Q: What does PBEsol with spin–orbit coupling give for Pt5AgP (P4/mmm, No. 123)?
A: The electrical resistivity along the a axis at 300 K is 25 μΩ-cm and the resistivity ρ_c at T = 300 K is 33 μΩ-cm.

Q: What does r2SCAN+rVV10 give for Tl4CeY3Se8 (R-3m, No. 166)?
A: The heat of formation is -1.60 eV atom⁻¹.

Task: estimate the r2SCAN+rVV10 result for amorphous Ge23Se77 (remark: a learned potential made the glass).
Answer: density 4.18 g/cm^3

Task: estimate the r2SCAN with HSE06 band edges result for the molybdenum interstitial in tetragonal ZrO2 (remark: further charges may be stable).
Answer: FWHM at 300 K of the luminescence from electron capture by a centre of charge +3 0.56 eV

Q: What does r²SCAN give for Sc2NiPt2 (Immm, No. 71)?
A: The Sc 3d projected DOS at the Fermi level (states/eV per Sc atom) is 0.90, the Ni 3d projected DOS at the Fermi level (states/eV per Ni atom) is 1.25 and the Pt 5d projected DOS at the Fermi level (states/eV per Pt atom) is 0.28.

Task: estimate the HSE06 result for the (110) surface of ZnSe2O5 (Pbcn) (ending in O over Zn, from the bulk band edges).
Answer: conduction band minimum below the vacuum level 3.06 eV

Task: estimate the HSE12s result for PdGe (P213, No. 198) (under 10 GPa pressure).
Answer: near-Fermi-level density of states (DOS, window half-width ≈ 0.2 eV) 0.236 states/eV per atom

Task: estimate the r2SCAN+rVV10 result for RuOF2 (Immm, No. 71).
Answer: zz component of the Ru electric-field-gradient tensor in its principal axis system -10.9 ×10²¹ V/m², η_Q(Ru) 0.20, absolute value of the nuclear quadrupole coupling constant of ruthenium 122 MHz, Ru NQR frequency ν_NQR (highest line) 36.2 MHz, zz component of the O electric-field-gradient tensor in its principal axis system 2.93 ×10²¹ V/m² and η_Q(O) 0.03

Q: What does optB88-vdW give for Sr2SI2 (P-3m1, No. 164)?
A: The frequency of the lowest Γ-point optical mode (negative values denote imaginary frequencies) is 46.87 cm^-1.

Q: What does r²SCAN give for AgBiW2O8 (I-4, No. 82)?
A: The calculated smallest valence-to-conduction band separation at the same k-point is 2.85 eV and the calculated E_g (with SOC) is 2.13 eV.

Task: estimate the r²SCAN result for BaPd2Ga (R-3m).
Answer: C11 102 GPa, C12 56.8 GPa, C13 35.7 GPa, C33 83.3 GPa, C44 14.0 GPa and C14 2.4 GPa

Q: What does r²SCAN give for NbMo6Cr (Amm2, No. 38)?
A: The μ_0M is 0.065 T and the spin polarisation P(E_F) is -9 %.